Calculated properties

1. CaAl2SiO6 in P-1: r2SCAN unit cell volume 211.0 Å³, number of atoms in the cell 20, volume per atom 10.55 Å³
2. CrSnF4 in C2/c: r²SCAN+U unit cell volume (Z = 4) 350.9 Å³
3. YGa3N4 in R-3m: PBE unit cell volume (hexagonal axes) 529.2 Å³, number of atoms in the cell 48
4. Ba2CuScO4 in P4/mmm: r²SCAN0 unit cell volume 134.4 Å³, number of formula units Z 1
5. NaAgFeBr4 in P2/m: r2SCAN unit cell volume 192.9 Å³, number of atoms in the cell 7, volume per atom 27.56 Å³
6. hcp Nb in P63/mmc: PBEsol unit cell volume (2 atoms) 35.96 Å³
7. chalcopyrite BeGeP2: r²SCAN+rVV10 unit cell volume (Z = 4) 278.1 Å³, volume per atom 17.38 Å³
8. Ba2CaMnSe4 in P21/m: r2SCAN unit cell volume (16 atoms) 479.5 Å³, volume per atom 29.97 Å³
9. Ca3ZnO in Pm-3m: MACE-MPA-0 (machine-learned potential) unit cell volume 114.1 Å³, number of formula units Z 1
10. Nb6MoW2Pt3 in Immm: SG4 unit cell volume 394.1 Å³, number of atoms in the cell 24
11. IrRh3 in Cmmm: r2SCAN unit cell volume 110.6 Å³, number of atoms in the cell 8
12. B3 AgBr: PBEsol unit cell volume 232.6 Å³, number of atoms in the cell 8
13. Ba2SrPbPt2O6 in Cm: r2SCAN unit cell volume 399.2 Å³, number of formula units Z 2
14. CmH2At in R-3m: r²SCAN+rVV10 unit cell volume (hexagonal axes) 464.9 Å³, number of atoms in the cell 24
15. Ni8O7 in P-3m1: r2SCAN unit cell volume (15 atoms) 138.8 Å³
16. KZn2 in Fd-3m: SevenNet-0 (machine-learned potential) unit cell volume 571.9 Å³, number of atoms in the cell 24, volume per atom 23.83 Å³
17. PmPo in Fm-3m: r²SCAN+rVV10 unit cell volume (8 atoms) 266.5 Å³
18. La8Ti in I4/mmm: r2SCAN unit cell volume (18 atoms) 624.6 Å³
19. Hf3ZrIr4As4 in P-43m: BEEF-vdW unit cell volume 232.9 Å³, number of formula units Z 1
20. InGa2As2Sb in Cm: PBEsol unit cell volume (24 atoms) 636.0 Å³
21. ZrTiO4 in P2/c: SevenNet-l3i5 (machine-learned potential) unit cell volume (12 atoms) 159.5 Å³
22. CsNpV2O8 in C2/m: r2SCAN unit cell volume (24 atoms) 482.2 Å³
23. wurtzite CdSe in P63mc: r2SCAN unit cell volume (Z = 2) 115.5 Å³, volume per atom 28.87 Å³
24. BaMgAu in P-62m: PBEsol unit cell volume 252.0 Å³, number of formula units Z 3
25. GaS in R-3m: MACE-MPA-0+D3(BJ) (machine-learned potential) unit cell volume (hexagonal axes) 264.8 Å³, number of atoms in the cell 12
26. YScGeSiO7 in P1: SevenNet-0+D3(BJ) (machine-learned potential) unit cell volume 140.3 Å³, number of formula units Z 1, volume per atom 12.76 Å³
27. ScNi4Cd in F-43m: SevenNet-0 (machine-learned potential) unit cell volume 326.3 Å³, number of atoms in the cell 24
28. In5Ga4Sn in Cm: r2SCAN unit cell volume (Z = 2) 477.8 Å³
29. Ti2TaS3 in P-6m2: r2SCAN unit cell volume 89.70 Å³, number of formula units Z 1
30. Hf3P2 in Pnma: PET-OMat-S (machine-learned potential) unit cell volume 360.8 Å³, number of atoms in the cell 20
31. PuPd3C in Pm-3m: PBEsol unit cell volume (5 atoms) 77.28 Å³, volume per atom 15.46 Å³
32. LiLuNiGe in F-43m: optB86b-vdW unit cell volume (16 atoms) 236.7 Å³, volume per atom 14.80 Å³